First-principles data

intermetallic Ta$_4$Ni$_5$Ir$_3$ (C2/m)
functional: DFT (r2SCAN)
volume of the conventional unit cell: 332.0 Å³
number of atoms in the cell: 24

silver indium gallium fluoride (AgIn$_2$GaF$_6$) (P$\bar{3}$m1)
functional: PET-MAD-S 1.6 (machine-learned potential)
cell volume V: 186.4 Å³
number of atoms in the cell: 10